DFT results

| Compound | Space group | Functional | Remark | Result |
|---|---|---|---|---|
| Ba2NCl | R-3m | DFT-HSE06 | - | magnetic moment 0.00 μB per formula unit |
| Ca₂PCl | #166 | r2SCAN+rVV10 | - | magnetic moment per formula unit 0.00 μB |
| SO₂Cl₂ | #43 | rev-vdW-DF2 | - | net magnetic moment 0.00 μB/formula unit |
| Fe8Co | I4/mmm | DFT-r2SCAN | - | net magnetic moment 22.89 μB/formula unit |
| LaCrOTe | #129 | DFT-r2SCAN | - | net magnetic moment 0.00 μB per formula unit |
| AcTaO4 | Cmc21 | DFT-r2SCAN | - | magnetic moment 0.00 μB per formula unit |
| Sr2Fe2OS2Cl2 | I4/mmm | PBEsol+SOC | another spin order may be lower | magnetic moment 8.00 μB per formula unit |
| Mg₂PdAu₅Zn₂Al₂ | #164 | DFT-r2SCAN | - | total spin moment 0.00 μB per formula unit |
| ScRhSi₂ | #62 | DFT-PBE | - | net magnetic moment 0.00 μB/formula unit |
| CrCdGaF₆ | #149 | DFT-HSE06 | another spin order may be lower | total spin moment per formula unit 3.00 μB |
| Fe3Co2Pd | Cmmm | DFT-PBEsol | another spin order may be lower | net moment 12.42 μB/formula unit |
| Ti₆IrCu | #139 | DFT-r2SCAN | - | magnetic moment 6.87 μB per formula unit |
| Na9Ba4O | R3 | DFT-r2SCAN | - | magnetic moment 0.00 μB/formula unit |
| Nb4ZnC2 | P63/mmc | DFT-r2SCAN | - | net magnetic moment 0.00 μB per formula unit |
| NiIr₃ | #12 | DFT-r2SCAN | - | magnetic moment 1.01 μB per formula unit |
| EuRuSi₂ | #11 | DFT-r2SCAN | - | total magnetic moment 0.00 μB per formula unit |